Calculated properties

Sc3Se (Pnma) by r2SCAN (remark: the magnetic order is undecided) => net spin moment 0.00 μ_B/atom
monoclinic GeTiO₄ (Cc), +1% biaxial strain in the (100) plane by evGW0@PBEsol (remark: doubtful: the step to a band edge, which was taken from another method's bands, may not hold here) => calculated Eg 7.22 eV
trigonal Ga₆Ac₃O₁₄ (P321) by r2SCAN => principal component of the electric field gradient at the actinium site 27.2 ×10²¹ V/m², asymmetry parameter of the electric field gradient at Ac 0.49
orthorhombic Al₂Te₂Se (Imm2) by HSE06 => high-frequency dielectric constant 6.35, optical index n 2.52, n_max − n_min 0.080, optical reflectivity at photon energies below Eg 0.187, αel 22.8 Å³ per formula unit
rhombohedral Sb₄S₃ (R-3m), (11-23)-oriented surface by r²SCAN+D4 => surface energy 0.44 J m⁻²
MgTaRhIr (I-4m2) by r2SCAN => principal component of the electric field gradient at the magnesium site 0.11 ×10²¹ V/m², asymmetry parameter of the electric field gradient at Mg 0.00, Mg quadrupolar coupling magnitude 0.522 MHz, highest-frequency Mg NQR line 0.157 MHz, asymmetry parameter of the electric field gradient at Ta 0.00
hexagonal VBaO₃ (P6₃/mmc), double counting: fixed, bands: r2scan, kelvin: 600 by r²SCAN+DMFT at 600 K with a fixed double counting => magnetic-ion contribution to the states at the poorer edge of the DMFT gap (0 if there is no gap or a wide band sets it) 0.00 %
orthorhombic AlGaPtSc (Cmc2₁) by r2SCAN => Sc-3d N(EF) per eV per Sc atom 0.63, Pt-5d N(EF) per eV per Pt atom 0.14, Ga-4s N(EF) per eV per Ga atom 0.017, Ga-4p N(EF) per eV per Ga atom 0.22, Al-3p N(EF) per eV per Al atom 0.22
orthorhombic CoNa₅O₄ (Pbca) by r²SCAN+U => me* (DOS) 21 m_e, 300 K effective density of conduction-band states NC 2.5e+21 cm⁻³, energy separation to the next conduction band of the same spin 0.00 eV, hole effective mass 9.7 m_e, hole density-of-states effective mass 7.3 m_e, effective density of states in the valence band at 300 K 4.9e+20 cm⁻³
tetragonal Ir₂CsP₂ (I4/mmm) by r²SCAN+rVV10 => formation energy -0.75 eV per atom
CaLa6Mg2 (C2/m) by r2SCAN => compression modulus 26 GPa
cubic CoMn₂Cr (Fm-3m) by r2SCAN => L* (CIELAB colour) 79, CIE 1976 a* coordinate 0.00, b* coordinate in CIELAB colour space -1, C* (CIELAB color) 1
monoclinic IrLa₆S₅ (C2/m) by r²SCAN+rVV10 => mean atoms-in-molecules (AIM) basin volume for La 22.2 Å3, mean atoms-in-molecules (AIM) basin volume for Ir 33.7 Å3, mean atoms-in-molecules (AIM) basin volume for S 28.2 Å3
In2GaI8 (C2/m) by r²SCAN+rVV10 => first-neighbor distance r(In–I) 2.69 Å, first-neighbor distance r(Ga–I) 2.96 Å
tetragonal Au₂Pd₆Zr (P4₂/mnm) by r2SCAN => average QTAIM charge of Zr 1.89 e, average QTAIM charge of Pd -0.18 e, average QTAIM charge of Au -0.41 e
monoclinic V₅P₆O₂₂ (P2₁/c) by HSE06 => calculated Eg 0.00 eV
orthorhombic CH₁₀AlFN₂O₆P₂ (Cmcm), Si_Al, in equilibrium with the phases into which the crystal would decompose by r²SCAN+rVV10 with HSE06 band edges => ΔEf(q = +1) with the Fermi energy at the VBM -2.80 eV, ΔEf(q = -1) with the Fermi energy at the VBM 9.41 eV
tetragonal ZnIr₄Nb₅ (P4/mmm), 193Ir Mössbauer spectroscopy by r2SCAN => average isomer shift relative to Ir metal 1.11 mm/s
Sr2H3I (P-3m1) by r2SCAN => H 1s electron count per atom (filled states) 1.7, DOS-weighted average of E − E_VBM over occupied H 1s states -2.72 eV, I 5p electron count per atom (filled states) 5.7, DOS-weighted average of E − E_VBM over occupied I 5p states -3.61 eV
orthorhombic ordered Ba₀.₇₅Sr₀.₂₅S (Cmmm) by r²SCAN+rVV10 => root mean square displacement (RMSD) of S along the crystallographic a axis at 298 K 0.102 Å, r.m.s. amplitude of vibration of sulfur parallel to the b axis at 298 K 0.103 Å, √⟨u_c²⟩ of S at 298 K 0.102 Å
monoclinic Zn₈Au₃Sr₃ (C2/m) by r2SCAN => optical reflectivity R at 450 nm 62 %, optical reflectivity R at 550 nm 65 %, optical reflectivity R at 633 nm 70 %, optical reflectivity R at 650 nm 70 %
orthorhombic ZnIr₃Ti₄ (Fmmm) by r2SCAN => interband ε2 at 0.5 eV 74, interband ε2 at 0.75 eV 43, interband ε2 at 1 eV 41, interband ε2 at 1.25 eV 37, interband ε2 at 1.5 eV 30, interband ε2 at 2 eV 24
Ga3FeN4 (P-43m) by PBEsol (remark: not the ground state) => isotropic aggregate VP 7.139 km/s, polycrystalline transverse sound velocity 3.832 km/s, elastic Debye temperature θD 565.8 K
BeCd4Se3Te2 (Imm2) by PBEsol => mh* (harmonic average over directions) 0.165 m_e
tetragonal ScLaSrO₄ (I4mm) by WC => calculated minimum direct band gap 3.265 eV
tetragonal MnSr₂O₃Cl (P4/nmm) by r²SCAN+U => Sr-4d N(EF) per eV per Sr atom 0.007, Mn-3d N(EF) per eV per Mn atom 0.32, O-2p N(EF) per eV per O atom 0.16, Cl-3p N(EF) per eV per Cl atom 0.008
La3AlO (Pm-3m), (110) surface, ending in half a plane of La over LaAlO by r²SCAN+rVV10 => change in distance of the outermost La atoms from the slab midplane on relaxation -0.17 Å
HfRuC (P-62m) by PET-OMAD-S (machine-learned potential) => C44 167.7 GPa, Hill-averaged Poisson ratio 0.257, isotropic aggregate VP 5.997 km/s, polycrystalline transverse sound velocity 3.430 km/s, elastic Debye temperature θD 493.2 K
monoclinic Bi₄IrBr₂ (C2/m) by r²SCAN+rVV10 => intraband plasma frequency 0.35 eV, Fermi velocity vF (rms) 1.73 ×10⁵ m/s, ρλ 744 ×10⁻¹⁶ Ω m², lowest Drude plasma frequency 0.26 eV, maximum Drude plasma frequency 0.45 eV, ρλ along the most favorable axis 499 ×10⁻¹⁶ Ω m²
hexagonal cobalt carbodiimide (P6₃/mmc) by PBEsol => V/N 8.6 Å³ per atom
cubic HfRu₂Si (Fm-3m), In_Si, in the growth that favours it most by r²SCAN with HSE06 band edges (remark: Its formation energy is below zero at every Fermi level, so either the crystal takes up this defect in bulk, or a competing phase that would limit it isn't listed) => ΔEf(q = 0) with the Fermi energy at the VBM -0.12 eV, ΔEf(q = -1) with the Fermi energy at the VBM -0.12 eV
orthorhombic SnRuPr (Pnma) by r2SCAN => mean imaginary part of the interband dielectric function from 800 to 2500 nm 27